{"compound": "PdFe3CuNi2", "space_group": "P1", "method": "BEEF-vdW", "remark": "doubtful: it includes the strain energy of another functional's geometry", "formation energy referenced to the P-1 phases of PdCu4Ni2 and PdFe4Ni2 [meV per atom]": 2.823}
{"compound": "orthorhombic Li2CdSiS2Te2", "space_group": "Fmm2", "method": "DFT-r2SCAN", "remark": "doubtful", "hole effective mass (harmonic mean over directions) [m_e]": 0.644}
{"compound": "hexagonal Dy3BeCrS7", "space_group": "P6_3", "system": "at 300 K", "method": "DFT-r2SCAN", "median MFP of heat-carrying phonons [nm]": 44, "κ-weighted median phonon speed [km s⁻¹]": 2.4, "median relaxation time τ of the heat carriers [ps]": 14}
{"compound": "Hg3CdTe4", "space_group": "P-43m", "method": "r²SCAN+rVV10", "Hg RMS displacement per axis at 298 K [angstrom]": 0.206, "Cd RMS displacement per axis at 298 K [angstrom]": 0.167, "Te RMS displacement per axis at 298 K [angstrom]": 0.150}
{"compound": "orthorhombic CuGaSeS", "space_group": "I2_12_12_1", "method": "r²SCAN+SOC", "remark": "The undoped crystal's own electrons and holes change the coefficient by 10 μV/K or more up to 10¹⁸ per cm³ at 900 K, and the second set's often at heavier doping and lower temperature too. Those values hang on the gap, and on giving electrons and holes the same relaxation time. r2SCAN usually makes a gap too narrow. HSE06 gives these bands a gap of 1.72 eV", "σ/τ (undoped, 600 K) [×10¹⁸ per Ω m s]": 0.00066, "σ/τ (undoped, 900 K) [×10¹⁸ per Ω m s]": 0.025}
{"compound": "BaAuZn2Sn", "space_group": "I4mm", "method": "DFT-HSE06", "c33 [GPa]": 81.02, "c44 [GPa]": 28.81, "Voigt-Reuss-Hill Poisson ratio ν_VRH": 0.292, "longitudinal sound speed in the polycrystalline material [km s⁻¹]": 3.377, "transverse wave speed cT in a polycrystalline solid [km s⁻¹]": 1.830, "Debye temperature ΘD from the average sound velocity [K]": 209.2}
{"compound": "orthorhombic Tb2Co3Ge5", "space_group": "Ibam", "method": "DFT-r2SCAN", "density of electronic states at εF [per eV per atom]": 0.47}
{"compound": "Ag5Pd3", "space_group": "P2/m", "system": "on the lattice of Ag5Cu3", "method": "HSE03", "electronic DOS in a window of about ±0.2 eV centered on the Fermi energy [states/eV per atom]": 0.268}